Calculated properties

BaPdP (100) (#109), 10.9 Å thick film by DFT (LDA) => work function φ 3.2 eV
Na$_2$MgBr$_4$ (#65) by r²SCAN+rVV10 => E$_f$ -1.8 eV/atom
ScZn$_3$P$_3$ (#194) by HSE06 with spin–orbit coupling => intrinsic electron or hole concentration at 600 K 8.3e+16 per cm³, intrinsic electron or hole concentration at 900 K 1.7e+18 per cm³
a-C$_{0.48}$B$_{0.42}$H$_{0.1}$ (ρ = 1.727 g/cm³) by r²SCAN+rVV10 (remark: a learned potential made the glass) => isochoric specific heat capacity from harmonic phonons at 100 K 0.202 J/(g K), isochoric specific heat capacity from harmonic phonons at 150 K 0.403 J/(g K), isochoric specific heat capacity from harmonic phonons at 200 K 0.621 J/(g K), isochoric specific heat capacity from harmonic phonons at 250 K 0.836 J/(g K), isochoric specific heat capacity from harmonic phonons at room temperature 1.03 J/(g K), isochoric specific heat capacity from harmonic phonons at 400 K 1.36 J/(g K)